Bi2Sn3As6 in R3m; r2SCAN meta-GGA; volume of the unit cell (hexagonal axes) 839.8 Å³; number of formula units Z 3; volume per atom 25.45 Å³
NiMnP2O7 in C2; r2SCAN+U; volume of the unit cell (Z = 2) 240.9 Å³